{"compound": "Mn2Ta Laves phase", "method": "DFT-r2SCAN", "molar heat capacity at constant volume at 50 K [J/(mol K)]": 15.6, "molar heat capacity at constant volume at 100 K [J/(mol K)]": 42.6, "molar heat capacity at constant volume at 200 K [J/(mol K)]": 63.3, "molar heat capacity at constant volume at 298 K [J/(mol K)]": 69.3, "molar heat capacity at constant volume at 600 K [J/(mol K)]": 73.5, "molar heat capacity at constant volume at 1000 K [J/(mol K)]": 74.4}
{"compound": "CsEuHgTe3", "space_group": "Cmcm", "method": "r2SCAN+rVV10", "hull distance [meV per atom]": 15, "cohesive energy (E_coh) [eV/atom]": 3.00, "N(EF) [per eV per atom]": 0.58, "band value of the electronic specific heat coefficient [mJ/(mol K²)]": 8.16, "theoretical density [g cm⁻³]": 6.37, "formation energy with SOC [eV/atom]": -1.111}
{"compound": "YSnBi2", "space_group": "P4/mmm", "method": "r2SCAN+rVV10", "hull distance [meV per atom]": 147, "cohesive energy (E_coh) [eV/atom]": 3.65, "N(EF) [per eV per atom]": 0.49, "band value of the electronic specific heat coefficient [mJ/(mol K²)]": 4.60, "theoretical density [g cm⁻³]": 9.02, "formation energy with SOC [eV/atom]": -0.403}
{"compound": "Co5FeTi4", "space_group": "P4/mmm, tetragonal", "method": "DFT-r2SCAN", "hull distance [meV per atom]": 8, "cohesive energy (E_coh) [eV/atom]": 5.07, "N(EF) [per eV per atom]": 0.47, "band value of the electronic specific heat coefficient [mJ/(mol K²)]": 11.0, "theoretical density [g cm⁻³]": 6.94}
{"compound": "Eu4OBr6", "space_group": "P63mc", "method": "r2SCAN+rVV10", "S_vib(50 K) [J/(mol K)]": 91, "S_vib(100 K) [J/(mol K)]": 218, "S_vib(200 K) [J/(mol K)]": 383, "S_vib(298 K) [J/(mol K)]": 486, "S_vib(600 K) [J/(mol K)]": 674, "S_vib(1000 K) [J/(mol K)]": 813}
{"compound": "Fe7Hf2", "space_group": "C2/m, monoclinic", "system": "+3.38% shear strain between [100] and [010]", "method": "PBEsol+DMFT", "γ [mJ/(mol K²)]": 158.31}
{"compound": "Pt5Sb2", "space_group": "Cmcm, orthorhombic", "method": "DFT-r2SCAN", "hull distance [meV per atom]": 0.0, "cohesive energy (E_coh) [eV/atom]": 5.09, "N(EF) [per eV per atom]": 0.54, "band value of the electronic specific heat coefficient [mJ/(mol K²)]": 8.96, "theoretical density [g cm⁻³]": 15.98, "formation energy with SOC [eV/atom]": -0.262}
{"compound": "Zn2Au3Ta", "space_group": "P4/mmm, tetragonal", "method": "DFT-r2SCAN", "hull distance [meV per atom]": 36, "cohesive energy (E_coh) [eV/atom]": 3.70, "N(EF) [per eV per atom]": 0.34, "band value of the electronic specific heat coefficient [mJ/(mol K²)]": 4.80, "theoretical density [g cm⁻³]": 15.42, "formation energy with SOC [eV/atom]": -0.186}